[LDA] RbCs4AuP2 (R-3m): hole effective mass (harmonic mean over directions) = 0.603 mₑ, arithmetic mean of the Voigt and Reuss shear moduli = 8.67 GPa, isotropic Young's modulus in the Voigt–Reuss–Hill (VRH) scheme = 23.15 GPa, second-order elastic constant C11 = 40.76 GPa, second-order elastic constant C12 = 21.90 GPa
[MN15-L] Al3GaP2AsSb (Pmm2) (remark: doubtful): hole effective mass (harmonic mean over directions) = 0.390 mₑ